RhSc2Si2 (space group Immm, #71) was studied in r²SCAN, where its conventional cell volume equals 168.3 Å³ and its number of formula units Z equals 2.

Within r²SCAN, Al3Ti4Y2C3 (space group C2/c, #15) is found to have a conventional cell volume (48 atoms) of 747.4 Å³.

Al2Fe2Sb2O9 (space group Pbam, #55) was studied in r²SCAN+U, where its conventional cell volume (30 atoms) equals 372.6 Å³ and its volume per atom equals 12.42 Å³.

NiMg5 (space group P4/mmm, #123) was studied in r²SCAN, where its conventional cell volume (6 atoms) equals 115.5 Å³.

PdMgAs (space group I4/mmm, #139) was studied in r²SCAN, where its conventional cell volume (Z = 4) equals 226.1 Å³.

gamma-Ca2SiO4 was studied in r²SCAN, where its conventional cell volume equals 386.5 Å³ and its number of formula units Z equals 4.

Within r²SCAN+U, Ce4Na5Cs7F24 (space group P21, #4) is found to have a conventional cell volume of 1547 Å³, a number of formula units Z of 2 and a volume per atom of 19.34 Å³.

Fe17Sc2C2 (space group C2/m, #12) was studied in r²SCAN, where its conventional cell volume equals 521.6 Å³ and its number of atoms in the cell equals 42.

Within r²SCAN+U, Cu2PbO2 (space group C2/c, #15) is found to have a conventional cell volume (Z = 4) of 302.0 Å³.

Within MACE-MPA-0 (machine-learned potential), Al6S2OSe6 (space group Imm2) is found to have a conventional cell volume of 733.0 Å³, a number of formula units Z of 2 and a volume per atom of 24.43 Å³.

ZnCd2Te3 (space group C2, #5) was studied in r²SCAN+D4, where its conventional cell volume (24 atoms) equals 779.0 Å³ and its volume per atom equals 32.46 Å³.

PbK2SSe (space group P21/m, #11) was studied in r²SCAN, where its conventional cell volume (10 atoms) equals 365.2 Å³.